PtPdBa8P2 in C2/m, #12 | PBEsol | unit cell volume: 1100 Å³ | number of atoms in the cell: 24 | volume per atom: 45.83 Å³
HgO (mercuric oxide) in P4122, #91 | r2SCAN+rVV10 | unit cell volume (16 atoms): 269.6 Å³
Nb3S4 in P63/m, #176 | PBE | unit cell volume (Z = 2): 273.3 Å³ | volume per atom: 19.52 Å³
K2Sr8Si3S5 in Fmm2 | PBE | unit cell volume: 2207 Å³ | number of formula units Z: 4
SnAlIrCd in Cmc21, #36 | PET-MAD-S 1.6 (machine-learned potential) | unit cell volume (16 atoms): 300.8 Å³ | volume per atom: 18.80 Å³
D03 W3Ta | revPBE | unit cell volume: 267.1 Å³ | number of formula units Z: 4
Au4Ge3P5 in P1, #1 | r2SCAN | unit cell volume: 707.8 Å³ | number of formula units Z: 3
NaCl-type barium polonide | MS2 | unit cell volume: 364.4 Å³ | number of atoms in the cell: 8 | volume per atom: 45.55 Å³
ZnAgCr4Te8 in F-43m, #216 | PBEsol | unit cell volume (56 atoms): 1425 Å³
wurtzite BeS in P63mc | r2SCAN | unit cell volume: 57.80 Å³ | number of formula units Z: 2
α-tin monoxide | rev-vdW-DF2 | unit cell volume (4 atoms): 71.66 Å³ | volume per atom: 17.91 Å³
RuTaP in Pnma, #62 | PBE | unit cell volume: 170.2 Å³ | number of formula units Z: 4
Mo2Ge2C in P63/mmc | r2SCAN | unit cell volume (10 atoms): 146.8 Å³ | volume per atom: 14.68 Å³
Rb4Au6S5 in P-62c | r2SCAN+rVV10 | unit cell volume: 834.6 Å³ | number of formula units Z: 2 | volume per atom: 27.82 Å³
In2CdI4 in P21, #4 | r2SCAN+rVV10 | unit cell volume (14 atoms): 556.1 Å³
Au2Cr in Pnma, #62 | PBEsol | unit cell volume (12 atoms): 193.0 Å³ | volume per atom: 16.08 Å³
Zr3CN2 in Immm, #71 | PET-MAD-S 1.6 (machine-learned potential) | unit cell volume (12 atoms): 149.4 Å³ | volume per atom: 12.45 Å³
CaRbSbCl6 in P312, #149 | optB86b-vdW | unit cell volume: 290.8 Å³ | number of atoms in the cell: 9
Al2SrGe2 in P-3m1, #164 | PBE | unit cell volume: 118.4 Å³ | number of atoms in the cell: 5 | volume per atom: 23.68 Å³
NiPt2Co in R-3m, #166 | EAM (force field) | unit cell volume (hexagonal axes): 153.4 Å³ | number of formula units Z: 3
AlMo2Ti3 in P4/mmm, #123 | BEEF-vdW | unit cell volume (6 atoms): 96.81 Å³ | volume per atom: 16.14 Å³
CoSi (cobalt monosilicide) in Pnma, #62 | r2SCAN | unit cell volume: 90.79 Å³ | number of formula units Z: 4 | volume per atom: 11.35 Å³
WTaNaO6 in Imma, #74 | r2SCAN+rVV10 | unit cell volume: 549.7 Å³ | number of atoms in the cell: 36 | volume per atom: 15.27 Å³
CrB-type AlHf | PBE | unit cell volume (8 atoms): 152.3 Å³ | volume per atom: 19.03 Å³
LuAlO3 (LuAP) in I4/mcm, #140 | PBEsol | unit cell volume: 193.0 Å³ | number of atoms in the cell: 20 | volume per atom: 9.651 Å³
Zr3Sb in I-4 | PBEsol | unit cell volume (Z = 8): 718.1 Å³
Mn3As in Pm-3n, #223 | r2SCAN | unit cell volume (8 atoms): 114.0 Å³
ZnCuSc2Si4 in P-4m2, #115 | PBEsol | unit cell volume (Z = 1): 121.3 Å³
AlGa2P3 in Imm2, #44 | rSCAN | unit cell volume (12 atoms): 243.5 Å³
GaEu in Pm-3m, #221 | PBE | unit cell volume: 52.54 Å³ | number of atoms in the cell: 2
Zn3MgSTe3 in Amm2, #38 | HSE06 | unit cell volume: 443.3 Å³ | number of atoms in the cell: 16
AgCu2Y2 in P4/mbm, #127 | r2SCAN | unit cell volume: 203.4 Å³ | number of formula units Z: 2 | volume per atom: 20.34 Å³